First-principles data

crystal	symmetry	theory	result
triclinic PaO2(OH)·3H2O	P-1	r2SCAN+rVV10	cell volume V (28 atoms) 253.4 Å³; volume per atom 9.050 Å³
tetragonal Al8NiSc2	P4/mmm	r2SCAN	cell volume V (11 atoms) 180.7 Å³
tetragonal Mn2N	P42/mnm	r2SCAN	cell volume V (Z = 2) 68.52 Å³
tetragonal Bi2BrLuO4	P4/mmm	vdW-DF-cx	cell volume V 134.3 Å³; number of atoms in the cell 8